Ti2AuSn (space group P4/mmm, no. 123) | r2SCAN meta-GGA | real part of the dielectric function at 633 nm 6.3 | imaginary permittivity ε″ at 633 nm 19
Y5MgAg6 (space group Immm, no. 71) | r2SCAN meta-GGA | real part of the dielectric function at 633 nm -4.0 | imaginary permittivity ε″ at 633 nm 6.0
Sc2Rh5InB2 (space group P4/mbm) | r2SCAN meta-GGA | real part of the dielectric function at 633 nm 4.4 | imaginary permittivity ε″ at 633 nm 20
NbRu5Si4 (space group P4/mmm, no. 123) | r2SCAN meta-GGA | real part of the dielectric function at 633 nm 9.5 | imaginary permittivity ε″ at 633 nm 13
BaRhIn (space group P21/c) | r2SCAN meta-GGA | real part of the dielectric function at 633 nm 0.94 | imaginary permittivity ε″ at 633 nm 14
BaSrMg10 (space group Pmmm, no. 47) | r2SCAN meta-GGA | real part of the dielectric function at 633 nm -18 | imaginary permittivity ε″ at 633 nm 16
La2RhPd2 (space group Amm2) | r2SCAN meta-GGA | real part of the dielectric function at 633 nm 3.1 | imaginary permittivity ε″ at 633 nm 17
La2Rh4InSn3 (space group P-4m2) | r2SCAN meta-GGA | real part of the dielectric function at 633 nm 0.13 | imaginary permittivity ε″ at 633 nm 15
CaPd2P2 (space group I4/mmm, no. 139) | r2SCAN meta-GGA | real part of the dielectric function at 633 nm 3.5 | imaginary permittivity ε″ at 633 nm 13
Y6GeP2Se3 (space group C2/m, no. 12) | r2SCAN meta-GGA | real part of the dielectric function at 633 nm 5.0 | imaginary permittivity ε″ at 633 nm 6.4
Hg2In2ClF (space group Pmc21) | r²SCAN+rVV10 | real part of the dielectric function at 633 nm 9.2 | imaginary permittivity ε″ at 633 nm 18
La3Ga5 (space group Cmcm, no. 63) | r2SCAN meta-GGA | real part of the dielectric function at 633 nm 0.08 | imaginary permittivity ε″ at 633 nm 22
TaMnB4 (space group P6/mmm) | r2SCAN meta-GGA | real part of the dielectric function at 633 nm 0.86 | imaginary permittivity ε″ at 633 nm 17
Zr3Ti2 (space group C2/c, no. 15) | r2SCAN meta-GGA | real part of the dielectric function at 633 nm -2.9 | imaginary permittivity ε″ at 633 nm 28
Mg2Ir3Ge2 (space group R-3m) | r2SCAN meta-GGA | real part of the dielectric function at 633 nm 2.4 | imaginary permittivity ε″ at 633 nm 19
TlSr4Al2O9 (space group I4/mmm, no. 139) | r2SCAN meta-GGA | real part of the dielectric function at 633 nm 3.9 | imaginary permittivity ε″ at 633 nm 1.4
MoN (molybdenum mononitride) (space group P63/mmc, no. 194) | r2SCAN meta-GGA | real part of the dielectric function at 633 nm -12 | imaginary permittivity ε″ at 633 nm 16
SrPtCuIn5 (space group Imm2) | r2SCAN meta-GGA | real part of the dielectric function at 633 nm -14 | imaginary permittivity ε″ at 633 nm 26
Sc3Au2Ga (space group P4/mmm, no. 123) | r2SCAN meta-GGA | real part of the dielectric function at 633 nm -2.8 | imaginary permittivity ε″ at 633 nm 15
KY2Ti2O5S2 (space group P4/mmm) | r2SCAN meta-GGA | real part of the dielectric function at 633 nm 3.4 | imaginary permittivity ε″ at 633 nm 0.16
CaLa2Rh (space group R-3m, no. 166) | r2SCAN meta-GGA | real part of the dielectric function at 633 nm -2.0 | imaginary permittivity ε″ at 633 nm 10
ZrPd8Ga2 (space group C2/m, no. 12) | r2SCAN meta-GGA | real part of the dielectric function at 633 nm -0.06 | imaginary permittivity ε″ at 633 nm 22
ScOsB2 (space group Pnma, no. 62) | r2SCAN meta-GGA | real part of the dielectric function at 633 nm 8.6 | imaginary permittivity ε″ at 633 nm 24
Rh5Zn2SiB2 (space group P4/mbm, no. 127) | r2SCAN meta-GGA | real part of the dielectric function at 633 nm 3.5 | imaginary permittivity ε″ at 633 nm 18